{"formula": "Tl2Mn2ZrSe4", "sg": "C2/m", "xc": "r²SCAN", "magnetization M [μB/atom]": 0.00}
{"formula": "Mn₂SnS₄", "sg": "No. 74", "xc": "r²SCAN", "magnetization M [μB/atom]": 0.00}
{"formula": "Cu₄Si₃O₁₀", "sg": "No. 141", "xc": "r2SCAN+U", "magnetization M [μB/atom]": 0.00}
{"formula": "PdBi", "sg": "P21/c", "xc": "GGA-PBEsol", "magnetization M [μB/atom]": 0.00}
{"formula": "GaSiTe", "sg": "No. 166", "xc": "r²SCAN", "magnetization M [μB/atom]": 0.00}
{"formula": "Ba3Ta4O12", "sg": "Im-3m", "xc": "r²SCAN", "magnetization M [μB/atom]": 0.00}
{"formula": "Cu₆OF₁₁", "sg": "No. 1", "xc": "r²SCAN", "magnetization M [μB/atom]": 0.00}
{"formula": "Na₂BaPuBr₈", "sg": "No. 10", "xc": "r2SCAN+rVV10", "magnetization M [μB/atom]": 0.33}
{"formula": "Sc₂FePt(110)", "sg": "No. 123", "case": "d_slab = 11.2 Å", "xc": "r²SCAN", "magnetization M [μB/atom]": 0.41}
{"formula": "HfSiTe (hafnium silicon telluride)", "sg": "No. 129", "xc": "r2SCAN+D4", "magnetization M [μB/atom]": 0.00}
{"formula": "pyrochlore Y₂Mo₂O₇", "case": "+0.8% axial strain in the [001] direction", "xc": "GGA-PBEsol", "magnetization M [μB/atom]": 0.36}
{"formula": "Mg2CoWO6", "sg": "P21/c", "xc": "r2SCAN+U", "magnetization M [μB/atom]": 0.00}